Computed values

| crystal | symmetry | method | result |
|---|---|---|---|
| Pt3Cu2 | R-3m | MACE-MPA-0 (machine-learned potential) | elastic constant C44 46.58 GPa; highest zone-centre vibration of the computed cell 242.3 cm⁻¹; Poisson's ratio (Hill average) 0.358; longitudinal speed of sound in a polycrystal 4.257 km/s; transverse speed of sound in a polycrystal 2.003 km/s; elastic Debye temperature 275.6 K |
| Fe1 Ir1 Sc2 | P4/mmm | MACE-MPA-0 (machine-learned potential) | elastic constant C44 58.07 GPa; Poisson's ratio (Hill average) 0.305; longitudinal speed of sound in a polycrystal 4.765 km/s; transverse speed of sound in a polycrystal 2.524 km/s; elastic Debye temperature 332.3 K |
| As3 Ga5 P1 Sb1 | R3m | PET-OMat-S (machine-learned potential) | elastic constant C44 33.25 GPa; Poisson's ratio (Hill average) 0.234; Vickers hardness (empirical estimate) 5.567 GPa; longitudinal speed of sound in a polycrystal 4.638 km/s; transverse speed of sound in a polycrystal 2.732 km/s; elastic Debye temperature 310.7 K |
| Pb2 S1 Sn2 Te3 | P4/mmm | PBEsol | elastic constant C44 14.86 GPa; highest zone-centre vibration of the computed cell 106.8 cm⁻¹; Poisson's ratio (Hill average) 0.259; longitudinal speed of sound in a polycrystal 3.444 km/s; transverse speed of sound in a polycrystal 1.963 km/s; elastic Debye temperature 207.7 K |
| As1 Ga3 P1 Sb1 | P3m1 | PBEsol | elastic constant C44 34.57 GPa; Poisson's ratio (Hill average) 0.248; Vickers hardness (empirical estimate) 5.958 GPa; longitudinal speed of sound in a polycrystal 4.803 km/s; transverse speed of sound in a polycrystal 2.780 km/s; elastic Debye temperature 319.9 K |
| Al1 As1 Ga2 P2 | I-4m2 | PET-OMAD-S (machine-learned potential) | elastic constant C44 55.61 GPa; Poisson's ratio (Hill average) 0.263; Vickers hardness (empirical estimate) 6.351 GPa; longitudinal speed of sound in a polycrystal 5.728 km/s; transverse speed of sound in a polycrystal 3.248 km/s; elastic Debye temperature 389.4 K |
| Fe5 Ge1 Nb4 | P4/mmm | MACE-MPA-0 (machine-learned potential) | elastic constant C44 74.48 GPa; Poisson's ratio (Hill average) 0.346; longitudinal speed of sound in a polycrystal 5.541 km/s; transverse speed of sound in a polycrystal 2.690 km/s; elastic Debye temperature 373.0 K |
| Al3 Co2 Pd1 Zr3 | P-62m | MACE-MPA-0 (machine-learned potential) | elastic constant C44 76.48 GPa; Poisson's ratio (Hill average) 0.344; longitudinal speed of sound in a polycrystal 5.569 km/s; transverse speed of sound in a polycrystal 2.716 km/s; elastic Debye temperature 357.3 K |